| Formula | Space group | Theory | Result |
|---|---|---|---|
| YCo4Al | F-43m | r²SCAN | unscreened Drude plasma energy 3.28 eV; ħω of the lowest plasmon 15.38 eV; plasmonic quality factor −ε_1/ε_2 at 633 nm 0.18; solar absorptance at zero transmittance 38 %; T_lum (film thickness 10 nm) 22 %; average interband ε₂ between 800 and 2500 nm 48 |
| Ca₂LaYTe₄ | P2/m | r²SCAN+rVV10 | unscreened Drude plasma energy 3.75 eV; lowest bare plasma energy over all polarisations 3.13 eV; ħω of the lowest plasmon 1.61 eV; width of the transparency window above the plasmon 0.00 eV; solar absorptance at zero transmittance 65 %; T_lum (film thickness 10 nm) 81 % |
| La₂AuSi | P2₁/m | r²SCAN | unscreened Drude plasma energy 2.53 eV; lowest bare plasma energy over all polarisations 2.25 eV; ħω of the lowest plasmon 12.56 eV; solar absorptance at zero transmittance 49 %; T_lum (film thickness 10 nm) 27 %; width of the photon-energy range with hyperbolic dispersion 0.00 eV |
| Ca₂Cu₃Ga₄Si | P-4m2 | r²SCAN | unscreened Drude plasma energy 5.49 eV; lowest bare plasma energy over all polarisations 4.24 eV; ħω of the lowest plasmon 13.72 eV; plasmonic quality factor −ε_1/ε_2 at 633 nm 0.10; solar absorptance at zero transmittance 36 %; T_lum (film thickness 10 nm) 27 % |
| VCuZn | Cmme | r²SCAN | unscreened Drude plasma energy 5.90 eV; lowest bare plasma energy over all polarisations 4.34 eV; ħω of the lowest plasmon 13.09 eV; plasmonic quality factor −ε_1/ε_2 at 633 nm 0.09; solar absorptance at zero transmittance 33 %; T_lum (film thickness 10 nm) 18 % |
| La₂AgIn | P4/mmm | r²SCAN | unscreened Drude plasma energy 3.62 eV; lowest bare plasma energy over all polarisations 3.50 eV; ħω of the lowest plasmon 10.94 eV; plasmonic quality factor −ε_1/ε_2 at 633 nm 0.25; solar absorptance at zero transmittance 41 %; T_lum (film thickness 10 nm) 28 % |
| RhIrGe2 | Pmn21 | r²SCAN | unscreened Drude plasma energy 4.70 eV; lowest bare plasma energy over all polarisations 3.02 eV; ħω of the lowest plasmon 20.92 eV; solar absorptance at zero transmittance 51 %; T_lum (film thickness 10 nm) 26 %; width of the photon-energy range with hyperbolic dispersion 0.26 eV |
| InTe₂Se | P2₁/m | r²SCAN+rVV10 | unscreened Drude plasma energy 6.32 eV; lowest bare plasma energy over all polarisations 0.30 eV; ħω of the lowest plasmon 15.84 eV; plasmonic quality factor −ε_1/ε_2 at 633 nm 0.46; solar absorptance at zero transmittance 31 %; T_lum (film thickness 10 nm) 30 % |